- hexagonal NdCdGa in P-62m: DFT-r2SCAN convex hull distance ΔE_hull 0.0 meV atom⁻¹, Fermi-level density of states 0.13 per eV per atom, bare linear specific-heat coefficient γb 0.90 mJ/(mol K²), mass density 7.65 g/cc
- Ca2Ir5Si4 in Fmmm: DFT-r2SCAN convex hull distance ΔE_hull 96 meV atom⁻¹, cohesive energy 6.18 eV per atom, Fermi-level density of states 0.40 per eV per atom, bare linear specific-heat coefficient γb 10.3 mJ/(mol K²), mass density 10.08 g/cc, SOC-corrected formation energy -0.840 eV per atom
- BiCu3O4 in Pm-3n: DFT-r2SCAN convex hull distance ΔE_hull 125 meV atom⁻¹, cohesive energy 3.93 eV per atom, Fermi-level density of states 0.33 per eV per atom, bare linear specific-heat coefficient γb 6.24 mJ/(mol K²), mass density 8.32 g/cc, SOC-corrected formation energy -0.707 eV per atom
- ScTaFe4 in F-43m: DFT-r2SCAN convex hull distance ΔE_hull 10 meV atom⁻¹, cohesive energy 5.23 eV per atom, Fermi-level density of states 0.59 per eV per atom, bare linear specific-heat coefficient γb 8.28 mJ/(mol K²), mass density 8.93 g/cc, SOC-corrected formation energy -0.126 eV per atom